- GaGe3C3N [Pm]: GGA-PBEsol cell volume V 94.17 Å³, number of atoms in the cell 8
- MgIn2HfO6 [No. 187]: GGA-PBE cell volume V (Z = 1) 131.2 Å³, volume per atom 13.12 Å³
- Mg2Ni6B [No. 225]: GGA-PBE cell volume V 416.9 Å³, number of atoms in the cell 36
- BaHgSe2 [No. 166]: SevenNet-l3i5 (machine-learned potential) cell volume V (hexagonal axes, Z = 3) 548.2 Å³
- hafnium diselenide (HfSe2) [No. 58]: GGA-PBE cell volume V (6 atoms) 153.2 Å³, volume per atom 25.54 Å³
- V5CuFe4 [No. 123]: r²SCAN (remark: doubtful: it relaxed to a cell whose proportions differ from the given one's by over 8%) cell volume V 129.0 Å³, number of formula units Z 1
- In2ZrN2S2 [P-6m2]: MACE-MPA-0 (machine-learned potential) cell volume V (7 atoms) 128.7 Å³, volume per atom 18.39 Å³
- ordered GaSe0.5S0.5 [No. 160]: PBEsol+D3(BJ) cell volume V (hexagonal axes, 12 atoms) 258.8 Å³, volume per atom 21.57 Å³
- MgBe2Cl6 [No. 2]: r2SCAN+rVV10 cell volume V 183.2 Å³, number of formula units Z 1
- Hg2NI [No. 227]: r2SCAN+rVV10 cell volume V (Z = 8) 846.1 Å³, volume per atom 26.44 Å³
- ZrCuSn [P63mc]: PET-OMAD-S (machine-learned potential) cell volume V (6 atoms) 109.6 Å³, volume per atom 18.27 Å³
- CsGeTeS2 [P1]: r2SCAN+SOC cell volume V 361.1 Å³, number of atoms in the cell 10